According to PET-OMat-S (machine-learned potential), tetragonal Be<sub>12</sub>Ta in No. 139 has a volume of the unit cell (Z = 2) of 224.7 Å³. At the PET-MAD-S 1.6 (machine-learned potential) level, cubic BaPt<sub>4</sub>Cd in No. 216 shows a volume of the unit cell of 468.7 Å³ and a number of formula units Z of 4. According to r2SCAN, AgCdGaTe3 in Cc has a volume of the unit cell of 773.5 Å³, a number of atoms in the cell of 24 and a volume per atom of 32.23 Å³. According to r2SCAN, hexagonal AmPd<sub>2</sub>Pt<sub>3</sub> in No. 191 has a volume of the unit cell of 109.4 Å³ and a number of formula units Z of 1. According to PET-OMat-S (machine-learned potential), tetragonal Sc<sub>2</sub>Fe<sub>9</sub>Ga in No. 123 has a volume of the unit cell of 159.1 Å³ and a number of atoms in the cell of 12. At the r2SCAN level, monoclinic YCu<sub>3</sub>O<sub>6</sub> in No. 14 shows a volume of the unit cell of 431.2 Å³ and a number of formula units Z of 4. At the r2SCAN level, orthorhombic Sc<sub>2</sub>RhB<sub>6</sub> in No. 55 shows a volume of the unit cell (Z = 4) of 343.4 Å³. At the r2SCAN+D3(BJ)-ATM level, orthorhombic GeAs<sub>2</sub> in No. 55 shows a volume of the unit cell of 577.4 Å³, a number of atoms in the cell of 24 and a volume per atom of 24.06 Å³.